DFT results

- intermetallic AgAu2 in #12: EAM (force field) volume of the conventional unit cell 201.3 Å³, number of formula units Z 4, volume per atom 16.78 Å³
- intermetallic Mg2AgZn3 in #194: r2SCAN volume of the conventional unit cell (Z = 2) 199.7 Å³, volume per atom 16.64 Å³
- L12 HfPt3: r2SCAN unit cell volume (Z = 1) 64.32 Å³
- Fe2Co5Ni in I4/mmm: r2SCAN unit cell volume 176.2 Å³, number of formula units Z 2
- calcium tin oxide (CaSnO3) in #63: PBEsol volume of the conventional unit cell (20 atoms) 242.8 Å³
- TlIn2IO8 in #65: r2SCAN volume of the unit cell (24 atoms) 309.4 Å³
- palladium gallium chloride (PdGaCl6) in #2: PET-MAD-S 1.6 (machine-learned potential) volume of the unit cell 170.9 Å³, number of atoms in the cell 8
- lithium lead lutetium oxide (LiPbLuO4) in #36: r2SCAN unit cell volume 336.3 Å³, number of atoms in the cell 28, volume per atom 12.01 Å³
- beta-GaSe in P63/mmc: LDA conventional cell volume 190.4 Å³, number of atoms in the cell 8
- silver copper fluoride (Ag3CuF8) in #166: r2SCAN conventional cell volume (hexagonal axes, 36 atoms) 455.0 Å³
- Ta3Nb2W3 in Immm: HSE06 unit cell volume 272.5 Å³, number of formula units Z 2
- KB5C in #26: r2SCAN volume of the conventional unit cell 140.0 Å³, number of atoms in the cell 14
- rubidium cadmium antimonide (RbCdSb) in #194: PBEsol volume of the unit cell 217.1 Å³, number of formula units Z 2, volume per atom 36.19 Å³
- CoSb3 in Im-3: LAK unit cell volume (32 atoms) 786.4 Å³, volume per atom 24.58 Å³
- intermetallic ZrPtZnIn in #44: HSE06 unit cell volume 143.3 Å³, number of formula units Z 2
- CaSiTeO6 in #149: r²SCAN+rVV10 unit-cell volume (Z = 1) 105.3 Å³, volume per atom 11.70 Å³